[r²SCAN] NaTl3Cu4Te2O12 in C2/m: density of states effective mass for electrons = 2.4 m₀, effective conduction band density of states (300 K) = 9.4e+19 cm^-3, energy of the next same-spin conduction band above the lowest conduction band = 0.17 eV, effective hole mass = 16 m₀, hole density-of-states effective mass = 9.7 m₀, effective density of states at the valence band edge at 300 K = 7.6e+20 cm^-3